Q: What does r2SCAN+rVV10 shifted to the HSE06 gap give for Cd2TeSe in I-42d?
A: The calculated absorption onset energy minus bandgap is 0.06 eV, the direct-transition absorption onset at α = 10 × 10⁴ cm⁻¹ is 2.81 eV, the coefficient of direct absorption for 589 nm light is 5.4 per μm and the ideal PCE at 0.5 μm absorber thickness (direct transitions only) is 29.9 %.

Q: What does r2SCAN+rVV10 give for VO(PO4) in P4/n (600 K)?
A: The median mean free path of heat carriers is 13 nm, the median group velocity of heat-carrying phonons is 3.4 km s⁻¹ and the median relaxation time of heat-carrying phonons is 4.1 ps.

Q: What does DFT-r2SCAN give for LiCdPO4 in Pna21?
A: The maximum phonon wavenumber is 1156 1/cm, the highest zone-center longitudinal optical phonon frequency is 1156 1/cm, the first moment of the normalized phonon density of states is 436 1/cm, the Debye temperature from the mean phonon frequency is 837 K, the maximum phonon gap is 295 1/cm and the vibrational energy at 0 K is 81.1 meV per atom.

Q: What does DFT-r2SCAN give for LaCmCl6 in P-6?
A: The ν_VRH is 0.282, the polycrystalline longitudinal sound velocity is 3.673 km s⁻¹, the transverse sound velocity v_t of the polycrystalline aggregate is 2.025 km s⁻¹ and the Debye temperature from elastic constants is 227.1 K.

Task: estimate the SCAN0 result for ordered AuIn0.5Ga0.5S2 in I-4.
Answer: calculated energy gap 1.41 eV

Task: estimate the r2SCAN+rVV10 result for Sc3Bi2Sb in Immm.
Answer: orbital-resolved DOS at E_F for Sc 3d (eV⁻¹ per Sc atom) 0.22, orbital-resolved DOS at E_F for Bi 6s (eV⁻¹ per Bi atom) 0.001, orbital-resolved DOS at E_F for Bi 6p (eV⁻¹ per Bi atom) 0.085, orbital-resolved DOS at E_F for Sb 5s (eV⁻¹ per Sb atom) 0.001 and orbital-resolved DOS at E_F for Sb 5p (eV⁻¹ per Sb atom) 0.070

Task: estimate the DFT-r2SCAN result for SrNi5Sn3 in Cmcm.
Answer: mean Bader charge on strontium atoms 1.40 e, mean Bader charge on nickel atoms -0.32 e and mean Bader charge on tin atoms 0.07 e

Task: estimate the r2SCAN + spin-orbit coupling result for C2H4N4O in P21/c.
Answer: bandgap (r2SCAN, SOC included) 4.27 eV